[r2SCAN+rVV10 with HSE06 band edges] orthorhombic ordered W0.5Mo0.5S2 [Cmm2], S_W, defect formation energy minimized over growth conditions: formation energy for EF in the middle of the band gap = 3.06 eV
[DFT-HSE06] tetragonal RaMoO3 [P4/mmm]: maximum absolute local magnetic moment on Mo (atomic-sphere integration) = 0.98 μB
[r2SCAN+rVV10] AsBr5Cl6 [P-1]: density-of-states mass of conduction electrons = 2.5 m_e, Nc at 300 K = 9.7e+19 cm^-3, energy of the next conduction band above the lowest one = 1.07 eV, effective hole mass = 7.7 m_e, hole DOS mass mdh = 9.2 m_e, Nv at 300 K = 7e+20 cm^-3
[DFT-r2SCAN] tetragonal Ca2RuAuN [P4/mmm]: C_abs/V of a small sphere in water (400–700 nm) = 34 μm²/μm³, C_abs/V of a small sphere in water (700–1350 nm) = 5.4 μm²/μm³
[DFT-r2SCAN] hexagonal Y3AgSiS7 [P63]: mh (∥ ab) = 0.89 m_e, hole effective mass along the c axis = 3.3 m_e
[r2SCAN+rVV10] tetragonal LaAuTe2 [P-421m]: average electron effective mass = 0.26 m_e
[HSE06 + spin-orbit coupling] CuP3O8 [C2/m], holes (remark: The holes are so heavy that they may hop rather than move in bands, which the calculation assumes): thermopower S with 1e+18 carriers/cm³ at 900 K = 823 μV/K, thermopower S with 1e+19 carriers/cm³ at 900 K = 624 μV/K, thermopower S with 1e+20 carriers/cm³ at 900 K = 426 μV/K, thermopower S with 1e+21 carriers/cm³ at 900 K = 222 μV/K
[DFT-r2SCAN] tetragonal Li2PtAu5 [I4/mmm]: reflectivity at 450 nm = 53 %, reflectivity at 550 nm = 63 %, reflectivity at 633 nm = 67 %, reflectivity at 650 nm = 68 %
[DFT-r2SCAN] Ti5Sn3S [P63/mcm]: average volume per atom = 18 Å3/atom
[r2SCAN+rVV10] Fm-3m SrO(100) on I4/mmm BaO2(001): interfacial work of separation = 1.16 J/m^2, shortest interfacial contact distance = 2.37 angstrom, interface dipole potential = -0.657 eV
[PBEsol+DMFT] ScCoC2 [Amm2]: largest long-lived d-shell local moment in the paramagnetic state = 0.131 μB, max. d-shell μ_inst = 1.418 μB, quasiparticle mass enhancement factor m*/mb = 1.262
[DFT-HSE06] bixbyite In2O3 [Ia-3], Ge on In's site next to W on In's site: association energy for Fermi level at the host's own trapped hole's level (> 0 is attractive) = -0.72 eV, association energy for Fermi energy at mid-gap (> 0 is attractive) = -0.72 eV, association energy for Fermi energy at the conduction band edge (> 0 is attractive) = -0.47 eV, association energy for neutral defects (> 0 is attractive) = -0.47 eV
[r2SCAN+U] Sr2CuO3 [Immm]: net magnetic moment μ = 0.0 μB per atom
[vdW-DF3-opt1] monoclinic ordered In0.5Ga0.5SbSeTe2 [Pm]: DOS near EF (about ±0.4 eV) = 0.297 states/eV per atom
[DFT-r2SCAN] hexagonal ZrNb2B6 [P6/mmm]: (ρλ)_max (worst transport axis) = 8.73 ×10⁻¹⁶ Ω m²
[DFT-r2SCAN] rhombohedral Mg2InNbO6 [R3]: elastic constant C15 = -5.5 GPa